Calculated properties

PBEsol predicts that β-CsCl has a Hill-averaged Poisson ratio of 0.304, a longitudinal sound velocity v$_l$ (polycrystalline) of 2.658 km s⁻¹, a transverse acoustic velocity v$_T$ in polycrystalline form of 1.411 km s⁻¹ and a θ$_D$^el of 136.1 K. In the lab, CsCl (CsCl structure, Pm-3m) shows a Debye temperature of 168 K (from elastic constants, near 0 K). In the lab, CsCl (CsCl type, Pm-3m) shows a longitudinal speed of sound of 2.82 km/s (286 K, Hill average from single-crystal constants, ultrasonic pulse) and a transverse speed of sound of 1.594 km/s (286 K, Hill average from single-crystal constants, ultrasonic pulse). In the lab, CsCl (cubic, Pm-3m) shows a Poisson's ratio of 0.27 (polycrystal, 293 K).